{"formula": "AlB2-type ThSi2(20-21) surface", "xc": "r²SCAN", "E_surf [J/m2]": 1.03}
{"formula": "In5N2Sb3", "sg": "Imm2", "case": "-1.6% uniaxial strain along [010]", "xc": "PBEsol", "computed band gap Eg [eV]": 0.00}
{"formula": "ThZrF8", "sg": "P21/c", "xc": "r2SCAN shifted to the HSE06 gap", "refractive index extrapolated to infinite wavelength": 1.55, "electronic dielectric constant": 2.42, "optical constant n at 589 nm": 1.57, "static electronic birefringence": 0.019, "Δn at 589 nm": 0.020, "V-number": 80}
{"formula": "β-Si3N4", "sg": "#176", "case": "(Hf_Si + Si_N) complex", "xc": "HSE06", "remark": "some electrons of Hf_Si–Si_N(-3) may be the host's own; some electrons of Hf_Si(-2) may be the host's own", "association energy for Fermi energy at the conduction band edge (isolated defects minus complex) [eV]": -0.04}
{"formula": "HgYCsSe3", "sg": "#63", "xc": "r2SCAN+rVV10", "stiffness matrix element C44 [GPa]": 12.1, "stiffness matrix element C55 [GPa]": 20.2, "stiffness matrix element C66 [GPa]": 16.1}
{"formula": "V10Mg9O24", "sg": "#2", "xc": "r2SCAN+U", "stiffness matrix element C11 [GPa]": 296, "stiffness matrix element C12 [GPa]": 109, "stiffness matrix element C13 [GPa]": 96.6, "stiffness matrix element C22 [GPa]": 278, "stiffness matrix element C23 [GPa]": 106, "stiffness matrix element C33 [GPa]": 345}
{"formula": "CoTiSi", "sg": "#129", "xc": "BEEF-vdW", "elastic stiffness coefficient c33 [GPa]": 337.1, "elastic stiffness coefficient c44 [GPa]": 77.63, "ν_VRH": 0.274, "vL (polycrystal) [km s⁻¹]": 7.224, "aggregate shear-wave velocity VS [km s⁻¹]": 4.033, "Debye temperature from elastic wave velocities [K]": 563.5}
{"formula": "pyrite-type CdSe2", "xc": "r²SCAN", "computed band gap Eg [eV]": 1.02}
{"formula": "Ti2CoTe5", "sg": "#63", "xc": "r2SCAN+rVV10", "V/N [Å^3/atom]": 27.2}
{"formula": "PdS2Br6", "sg": "#2", "case": "on the lattice of PdSe2Br6", "xc": "rVV10", "CBM effective mass [m_0]": 1.47}
{"formula": "Mn2YGdCl2", "sg": "#156", "xc": "HSE06", "computed band gap Eg [eV]": 0.00}
{"formula": "hexagonal diamond Si", "sg": "P63/mmc", "case": "-2% biaxial strain in the (11-20) plane", "xc": "PET-OMAD-S (machine-learned potential)", "lowest ω_opt(Γ) (< 0 if imaginary) [cm-1]": 66.87}
{"formula": "BiLa4SeS2", "sg": "#10", "xc": "r2SCAN+rVV10", "lightness (L*)": 57, "CIELAB a*": -4, "color parameter b*": -6, "chroma (C*ab)": 7}
{"formula": "AuNi4Ti", "sg": "#216", "xc": "r²SCAN", "K0 [GPa]": 210}
{"formula": "ordered Cd0.5Zn0.5GeAs2", "sg": "#82", "case": "at 300 K", "xc": "r²SCAN", "50% quantile of the κL-weighted phonon frequency distribution for a 100 nm grain size [cm-1]": 63, "90% quantile of the κL-weighted phonon frequency distribution for a 100 nm grain size [cm-1]": 130}
{"formula": "Si4C3Ge", "sg": "#215", "case": "+1% biaxial strain in the (001) plane, other dimensions held", "xc": "TPSS", "density of states within about 0.2 eV of the Fermi energy [states/eV per atom]": 0.133}
{"formula": "Fr2Sn(NH2)6", "sg": "P-3", "xc": "r²SCAN", "1s orbital population per H atom (occupied states)": 0.4, "DOS-weighted average of E − E_VBM over occupied H 1s states [eV]": -5.86}
{"formula": "CuPtMg4", "sg": "#97", "case": "compare: mixture", "xc": "PBEsol", "GGA-PBEsol bandgap Eg [eV]": 0.00}
{"formula": "ZnCu4Ca2Ge3", "sg": "#115", "case": "Ga_Zn center, 1 in 4", "xc": "PBEsol", "ΔE_sub [eV]": -0.36}
{"formula": "La2ScAl2", "sg": "P4/mbm", "xc": "r²SCAN", "Re εr at 633 nm wavelength": -0.58, "imaginary part of the dielectric constant at a wavelength of 633 nm": 15}
{"formula": "In2TeO6", "sg": "#136", "xc": "r²SCAN", "K0 [GPa]": 184}
{"formula": "IrEuP", "sg": "#198", "xc": "r²SCAN", "5d orbital population per Eu atom (occupied states)": 1.7, "4f orbital population per Eu atom (occupied states)": 6.8, "occupied Eu 4f band center relative to the Fermi level [eV]": -0.27, "5d orbital population per Ir atom (occupied states)": 8.1, "occupied Ir 5d band center relative to the Fermi level [eV]": -3.01, "3p orbital population per P atom (occupied states)": 3.5}
{"formula": "SrBaSiO4", "sg": "#19", "xc": "r²SCAN", "electron mass parallel to the a-axis [m_0]": 0.49, "electron effective mass along c [m_0]": 0.50, "electron m* (∥ b) [m_0]": 0.86}
{"formula": "In2CuAgS4", "sg": "#121", "xc": "r²SCAN", "principal EFG component Vzz at the Ag site [×10²¹ V/m²]": 0.32, "asymmetry parameter of the electric field gradient at Ag": 0.00, "principal EFG component Vzz at the Cu site [×10²¹ V/m²]": -1.87, "asymmetry parameter of the electric field gradient at Cu": 0.00, "size of the Cu NMR quadrupolar coupling CQ [MHz]": 9.96, "position of the highest-frequency peak in the copper NQR spectrum [MHz]": 4.98}